crystal; space group; case; theory; remark; result
Bi5Pd2Sr5; C2/m, monoclinic; -; r2SCAN+rVV10; -; "field gradient Vzz (Pd) 9.86 ×10²¹ V/m²; field gradient's asymmetry (Pd) 0.22; quadrupole coupling size (Pd) 157 MHz; highest NQR line (Pd) 46.8 MHz"
Cl6Cs2LiRh; P-3m1, trigonal; -; PET-OMAD-S (machine-learned potential); without LO-TO splitting; highest zone-center phonon 344 cm⁻¹
BiSbMgO6; P42/mnm, tetragonal; random-alloy phase; r2SCAN; -; "mean nearest neighbour distances (Bi–O) 2.10 Å; mean nearest neighbour distances (Sb–O) 2.00 Å"
Ag8Al4La; I4/mmm, tetragonal; -; r2SCAN; -; "reflectance (450 nm) 56 %; reflectance (550 nm) 61 %; reflectance (633 nm) 65 %; reflectance (650 nm) 66 %"
O7Rb6Si2; P21/c, monoclinic; 300 K; r2SCAN; -; cubic forces at classical thermal displacements percent of harmonic 18
Ag4AlLa2Zn3; P-4m2, tetragonal; -; r2SCAN; -; "interband ε2 (3 eV) 4.4; interband ε2 (5 eV) 6.5"
AlGaO4Zn; Imma, orthorhombic; missing Zn atom; HSE06; further charges may be stable; "transition level above valence band (-1/-2) 1.60 eV; transition level below conduction band (-1/-2) 3.50 eV"
Cs3RbTe2; P-4m2, tetragonal; +1.5% biaxial (001) strain at constant perpendicular cell length; LDA; -; "energy relative to the unstrained cell 2.122 meV/atom; mean in-plane stress, positive in tension 0.437 GPa"
Co5Ir6Ni; Immm, orthorhombic; -; r2SCAN; -; "states at the Fermi level per eV per atom of its element (Co 3d) 0.63; states at the Fermi level per eV per atom of its element (Ni 3d) 0.61; states at the Fermi level per eV per atom of its element (Ir 5d) 0.78"
Hf4Rh3Ru; Amm2, orthorhombic; -; MS0; -; computed band gap 0.00 eV
CaSr4; C2/m, monoclinic; -; r2SCAN; -; "elastic constant (C11) 23.5 GPa; elastic constant (C12) 5.8 GPa; elastic constant (C13) 8.0 GPa; elastic constant (C22) 21.7 GPa; elastic constant (C23) 10.4 GPa; elastic constant (C33) 18.7 GPa"
tetragonal TaAs(001)/orthorhombic GeS(100); -; -; r2SCAN+rVV10 with HSE06 band edges; this method failed a lab check: a barrier's change between two metals on one substrate; "electron barrier 0.44 eV; hole barrier 1.25 eV"
Ag2BGaS4; I-4, tetragonal; -; r2SCAN; -; "energy above hull 20 meV/atom; cohesive energy 3.81 eV/atom; density 4.69 g/cm³"
In2N4ScY; P4mm, tetragonal; -1% (001) biaxial strain; SevenNet-l3i5+D3(BJ) (machine-learned potential); without LO-TO splitting; highest zone-center phonon 581 cm⁻¹
Cl2FTb; C2/c, monoclinic; 300 K; r2SCAN; -; "cubic forces at classical thermal displacements percent of harmonic 18; four phonon percent of heat carrying phonons scattering 9; tunnelling percent of conductivity 9"
AgAs2Pr; Pnma, orthorhombic; -; r2SCAN; -; bulk modulus 80 GPa